{"formula": "ZnCr(BO3)2", "sg": "R-3", "xc": "r²SCAN+U", "net magnetic moment μ [Bohr magnetons per atom]": 0.2}
{"formula": "rhombohedral CaLa₂O₆V", "sg": "R3̄, rhombohedral", "xc": "r²SCAN+U", "net magnetic moment μ [Bohr magnetons per atom]": 0.1}
{"formula": "orthorhombic O₇PdTa₂", "sg": "Pnna, orthorhombic", "xc": "r²SCAN+rVV10", "net magnetic moment μ [Bohr magnetons per atom]": 0.0}
{"formula": "triclinic NiRb₂S₄Ti", "sg": "P1̄, triclinic", "xc": "r²SCAN+rVV10", "net magnetic moment μ [Bohr magnetons per atom]": 0.0}
{"formula": "tetragonal Al₅CoFe₄", "sg": "P4/mmm, tetragonal", "xc": "DFT-r2SCAN", "net magnetic moment μ [Bohr magnetons per atom]": 0.0}
{"formula": "tetragonal Ni₂SnU₂(100)", "sg": "P4/mbm, tetragonal", "case": "d_slab = 10.0 Å", "xc": "DFT (LDA)", "net magnetic moment μ [Bohr magnetons per atom]": 0.3}
{"formula": "FeCoNi3", "sg": "R3m", "case": "(11-20) surface, 7.4 Å film", "xc": "DFT (LDA)", "net magnetic moment μ [Bohr magnetons per atom]": 1.3}
{"formula": "triclinic MnPtS₄", "sg": "P1̄, triclinic", "xc": "DFT (LDA)", "net magnetic moment μ [Bohr magnetons per atom]": 0.0}
{"formula": "W4As", "sg": "P4/nmm", "xc": "DFT-r2SCAN", "net magnetic moment μ [Bohr magnetons per atom]": 0.0}
{"formula": "tetragonal S₄Sn₃Sr", "sg": "P4/mmm, tetragonal", "xc": "r²SCAN+rVV10", "net magnetic moment μ [Bohr magnetons per atom]": 0.0}
{"formula": "orthorhombic CoNi₁₄Pt", "sg": "Amm2, orthorhombic", "xc": "r²SCAN+rVV10", "net magnetic moment μ [Bohr magnetons per atom]": 0.8}
{"formula": "rhombohedral O₁₀Th₄U", "sg": "R3̄m, rhombohedral", "xc": "r²SCAN+U", "net magnetic moment μ [Bohr magnetons per atom]": 0.1}
{"formula": "cubic MoNbTaV", "sg": "F4̄3m, cubic", "xc": "DFT-r2SCAN", "net magnetic moment μ [Bohr magnetons per atom]": 0.0}
{"formula": "orthorhombic MnO₄U", "sg": "Imma, orthorhombic", "xc": "r²SCAN+U", "net magnetic moment μ [Bohr magnetons per atom]": 0.8}
{"formula": "Ca6ThO8", "sg": "Fm-3m", "xc": "DFT-HSE06", "net magnetic moment μ [Bohr magnetons per atom]": 0.0}
{"formula": "Bi2MnF8", "sg": "C2/m", "xc": "r²SCAN+U", "net magnetic moment μ [Bohr magnetons per atom]": 0.0}
{"formula": "trigonal FeO₉Sn₂Sr₃", "sg": "P3̄m1, trigonal", "xc": "MS-PBEl", "net magnetic moment μ [Bohr magnetons per atom]": 0.1}
{"formula": "trigonal Ga₃Mn₂", "sg": "P3̄m1, trigonal", "xc": "DFT-r2SCAN", "net magnetic moment μ [Bohr magnetons per atom]": 1.3}
{"formula": "K3BS3", "sg": "P21/c", "xc": "DFT-HSE06", "net magnetic moment μ [Bohr magnetons per atom]": 0.0}
{"formula": "rhombohedral Ba₂LaO₆Ru", "sg": "R3̄, rhombohedral", "xc": "HLE17", "remark": "not the ground state", "net magnetic moment μ [Bohr magnetons per atom]": 0.3}
{"formula": "tetragonal Ir₂Ni", "sg": "I4/mmm, tetragonal", "xc": "DFT-r2SCAN", "net magnetic moment μ [Bohr magnetons per atom]": 0.0}
{"formula": "monoclinic AlCo₃Ni₄", "sg": "P2/m, monoclinic", "xc": "DFT-PBEsol", "net magnetic moment μ [Bohr magnetons per atom]": 0.8}
{"formula": "orthorhombic AlNi₂O₄", "sg": "Imma, orthorhombic", "xc": "r²SCAN+U", "net magnetic moment μ [Bohr magnetons per atom]": 0.1}
{"formula": "tetragonal AgRh₂Zn₃", "sg": "P4/mmm, tetragonal", "xc": "DFT-r2SCAN", "net magnetic moment μ [Bohr magnetons per atom]": 0.0}
{"formula": "SmOs4B4", "sg": "P42/n", "xc": "DFT-r2SCAN", "remark": "4f moments left out", "net magnetic moment μ [Bohr magnetons per atom]": 0.0}
{"formula": "cubic Be₃Si₂₀Sr₄", "sg": "Pm3̄n, cubic", "xc": "DFT-r2SCAN", "net magnetic moment μ [Bohr magnetons per atom]": 0.0}
{"formula": "trigonal AgBr₆NaOs", "sg": "P3̄1c, trigonal", "xc": "r²SCAN+rVV10", "net magnetic moment μ [Bohr magnetons per atom]": 0.0}
{"formula": "hexagonal Ge₆Ni₆Ti(101̄1)", "sg": "P6/mmm, hexagonal", "case": "d_slab = 7.5 Å", "xc": "DFT-r2SCAN", "net magnetic moment μ [Bohr magnetons per atom]": 0.0}
{"formula": "tetragonal SiU₃", "xc": "DFT-r2SCAN", "net magnetic moment μ [Bohr magnetons per atom]": 0.4}
{"formula": "SrFeHf2N4", "sg": "Cmcm", "xc": "DFT-r2SCAN", "net magnetic moment μ [Bohr magnetons per atom]": 0.0}
{"formula": "tetragonal B₂Fe₅GaTi₂", "sg": "P4/mbm, tetragonal", "xc": "DFT-r2SCAN", "net magnetic moment μ [Bohr magnetons per atom]": 0.5}
{"formula": "Rb2NpS4", "sg": "I4/mmm", "xc": "r²SCAN+rVV10", "net magnetic moment μ [Bohr magnetons per atom]": 0.0}